Calculated properties

Mg3Cu4Ge2 in P-62m, No. 189 by DFT-r2SCAN => ρλ along the worst axis 14.3 ×10⁻¹⁶ Ω m²
PtSnSe (010) in Pca21, No. 29, Se-terminated, with Pt beneath, from the bulk band edges by DFT-r2SCAN => valence band maximum below the vacuum level 5.62 eV
GaAl2C (10-10) in P63/mmc, No. 194, terminated by Ga (out of GaAl2), with 2 Al (out of GaAl2) and 2 C beneath by DFT-r2SCAN => γ_surf 1.07 J m-2
Cu2In2O2SSe in P4mm, No. 99 by HSE06+D3(BJ) => DOS within ~0.2 eV of EF 0.079 states/eV per atom